DFT results

Ag2CuAsO4 (space group P1) | r2SCAN | strongest infrared line: 824 cm-1 | strongest infrared line's intensity: 497 km/mol | total infrared intensity: 3304 km/mol | highest polar longitudinal frequency: 855 cm-1
Y2SnF8 (space group C2/m) | r2SCAN | strongest infrared line: 162 cm-1 | strongest infrared line's intensity: 611 km/mol | total infrared intensity: 3902 km/mol | highest polar longitudinal frequency: 494 cm-1